crystal & theory & remark & computed insulator gap [eV] \\
\hline
InGaAs2/a-Ti0.9Nd0.1O1.95 interface & dielectric-dependent PBE0 & a learned potential made the glass; this method failed its lab check; 4f levels left out & 4.538 \\
InGaAs2/a-BeHfO3 interface & dielectric-dependent PBE0 & a learned potential made the glass; this method failed its lab check & 6.545 \\
GaAs/a-ScTaO4 interface & dielectric-dependent PBE0 & a learned potential made the glass; this method failed its lab check & 5.745 \\
Si3Ge/a-Hf0.9La0.1O1.95 interface & dielectric-dependent PBE0 & a learned potential made the glass; this method failed its lab check & 6.077 \\
4H-SiC/a-Si0.6Nd0.4O1.1N0.47 interface & dielectric-dependent PBE0 & a learned potential made the glass; 4f levels left out & 5.33 \\
GaN/a-Ga0.7Ba0.3O1.35 interface & dielectric-dependent PBE0 & a learned potential made the glass & 5.065 \\